At the PBEsol level, CuAu-I ordered InGaAs2 in P-4m2 shows a cell volume of 101.6 Å³, a number of atoms in the cell of 4 and a volume per atom of 25.39 Å³. According to r2SCAN, Sr₆Zn₅ in Immm has a cell volume (22 atoms) of 704.9 Å³ and a volume per atom of 32.04 Å³. According to PBEsol, Cr2Se3 in R-3 has a cell volume (hexagonal axes, Z = 6) of 551.8 Å³. According to r2SCAN, HfWN₂ in P6̄m2 has a cell volume (4 atoms) of 43.82 Å³. According to HSE06, SrAuSi₃ in Fmm2 has a cell volume (Z = 4) of 387.1 Å³ and a volume per atom of 19.35 Å³. At the PBEsol level, Cu₂CoGeO₅ in C2/m (remark: doubtful) shows a cell volume (36 atoms) of 415.9 Å³. At the PBE level, HoFe₂Ni₄Al₆ in Immm shows a cell volume of 358.8 Å³ and a number of formula units Z of 2. According to PET-OMat-S (machine-learned potential), K3BiAs6Se12 in P-3 has a cell volume (22 atoms) of 692.1 Å³. At the MACE-MPA-0 (machine-learned potential) level, AgLaSn in P4/nmm shows a cell volume (6 atoms) of 165.2 Å³. According to PBEsol, FeCo₂Mn in Pmmm has a cell volume of 40.58 Å³ and a number of formula units Z of 1. At the PBE level, orthorhombic tridymite (silica) in C222₁ shows a cell volume (24 atoms) of 378.1 Å³. According to PET-OMat-S (machine-learned potential), HfNbO₄ in R3̄m has a cell volume (hexagonal axes, Z = 3) of 194.2 Å³.